Calculated properties

r²SCAN gives Zn5Ni5Ca2 [Pmmm] a shear modulus of 56.1 GPa, a Young's modulus of 143 GPa, a Poisson ratio of 0.28, a density of 6.51 g/cm³, a hydrostatic bulk modulus of 105 GPa and a universal anisotropy index of 0.12.